When HfZrSeTe₃ (P1, No. 1) is calculated with r2SCAN+D3(BJ), the cell volume V (6 atoms) is 178.1 Å³. We ran vdW-DF on hcp iridium (P6₃/mmc, No. 194) and found that its cell volume V (2 atoms) is 30.27 Å³ and its volume per atom is 15.13 Å³. When V₅Au (Cmmm, No. 65) is calculated with r2SCAN+SOC, the cell volume V is 165.5 Å³ and the number of formula units Z is 2. When Sc₂Pt₃In₂ (C2/m, No. 12) is calculated with r2SCAN, the cell volume V is 276.1 Å³, the number of formula units Z is 2 and the volume per atom is 19.72 Å³. We ran PBE on zinc-blende cobalt mononitride and found that its cell volume V is 76.65 Å³ and its number of atoms in the cell is 8. When TlGd₃O₆ (C2/m, No. 12) is calculated with r2SCAN, the cell volume V (Z = 4) is 577.6 Å³. When Ag₆CuNiIn₄ (Cm, No. 8) is calculated with vdW-DF3-opt2, the cell volume V (24 atoms) is 425.2 Å³. We ran r2SCAN+rVV10 on Ag₂TeSe₂ (Cmc2₁, No. 36) and found that its cell volume V (Z = 4) is 532.8 Å³ and its volume per atom is 26.64 Å³. We ran r2SCAN on SrAl3Ge2 (P-3m1) and found that its cell volume V (66 atoms) is 1466 Å³ and its volume per atom is 22.21 Å³. We ran LDA on Pt2AuCu (P4mm) and found that its cell volume V is 57.34 Å³ and its number of atoms in the cell is 4. We ran PBE on TaSiC2 (R3m) and found that its cell volume V (hexagonal axes) is 149.2 Å³ and its number of formula units Z is 3. We ran r2SCAN+rVV10 on BiSbS (P3m1, No. 156) and found that its cell volume V is 261.0 Å³, its number of formula units Z is 3 and its volume per atom is 29.00 Å³. We ran r2SCAN on Ca₅Ni₂As (I4/mcm, No. 140) and found that its cell volume V (32 atoms) is 805.4 Å³ and its volume per atom is 25.17 Å³. When CaCr₄C₄ (I4/m, No. 87) is calculated with r2SCAN, the cell volume V (Z = 2) is 194.2 Å³. We ran r2SCAN on CaCu₄As₂ (R3̄m, No. 166) and found that its cell volume V (hexagonal axes, 21 atoms) is 331.4 Å³. When MgLuCu₂ (P4/mmm, No. 123) is calculated with MACE-MPA-0 (machine-learned potential), the cell volume V is 71.74 Å³, the number of formula units Z is 1 and the volume per atom is 17.93 Å³. We ran PET-OMat-S (machine-learned potential) on Bi3Tl3Se2STe3 (Cm) and found that its cell volume V is 796.9 Å³ and its number of atoms in the cell is 24. When V₃Zn₃C (Fd3̄m, No. 227) is calculated with PBEsol, the cell volume V is 1342 Å³ and the number of formula units Z is 16. We ran r2SCAN on CsCl-type MgRh (Pm-3m) and found that its cell volume V (Z = 1) is 29.52 Å³. We ran LDA on Cs₂PtF₄Cl₂ (I4/mmm, No. 139) and found that its cell volume V is 360.0 Å³ and its number of atoms in the cell is 18. When SrCaPd₆Ga (Cm, No. 8) is calculated with BEEF-vdW, the cell volume V (Z = 2) is 354.0 Å³ and the volume per atom is 19.67 Å³. We ran PET-MAD-S 1.6 (machine-learned potential) on NaMg₂AlS₄ (I4̄2m, No. 121) and found that its cell volume V is 364.6 Å³ and its number of formula units Z is 2. We ran PET-OMat-S (machine-learned potential) on Al₅B₂N₇ (R3m, No. 160) and found that its cell volume V (hexagonal axes) is 392.8 Å³ and its number of atoms in the cell is 42. When Ho₃Sc₃MnP₄ (P6₃mc, No. 186) is calculated with PBE, the cell volume V (22 atoms) is 431.2 Å³.